r²SCAN0 gives TlCa23Zr3TaO32 in Fmm2 a V/N of 15 Å^3/atom.
vdW-DF-cx predicts that tetragonal Ag4F2Se in I4/mmm has a V/N of 20 Å^3/atom.
r²SCAN gives orthorhombic Ni2PdPtV2 in Pmm2 (-0.5% equibiaxial strain in (100)) a V/N of 13 Å^3/atom.
EAM (force field) predicts that tetragonal PdPt in I41/amd has a V/N of 15 Å^3/atom.
Stillinger-Weber (force field) gives rhombohedral ordered Cd0.75Zn0.25S0.75Te0.25 in R3m a V/N of 26 Å^3/atom.
r²SCAN gives cubic GaS8W4 in F-43m a V/N of 18 Å^3/atom.
r²SCAN+rVV10 gives Mg3Sb2As4 in C2/m a V/N of 24 Å^3/atom.
r²SCAN gives Na7O2Br3 in I4/mmm a V/N of 20 Å^3/atom.
r²SCAN predicts that InGa2Al3Sb6 in P3m1 (-1% biaxial strain in the (11-20) plane) has a V/N of 30 Å^3/atom.
r²SCAN gives triclinic Au2O5Pt in P-1 a V/N of 14 Å^3/atom.
r²SCAN+U gives rhombohedral Mo4O13Tl2 in R3 a V/N of 15 Å^3/atom.
LDA gives tetragonal Ba3O4Pt in I4/mmm (-1% equibiaxial strain in (001)) a V/N of 17 Å^3/atom.
r²SCAN+rVV10 predicts that Y4GaSbTe2 in P2/m has a V/N of 29 Å^3/atom.
r²SCAN predicts that monoclinic Ag7Ge4Sr3 in C2/m has a V/N of 22 Å^3/atom.
MACE-MPA-0 (machine-learned potential) gives monoclinic Co3In2Pd2 in C2/m a V/N of 15 Å^3/atom.
r²SCAN gives monoclinic C2KN7O2 in P21/c a V/N of 14 Å^3/atom.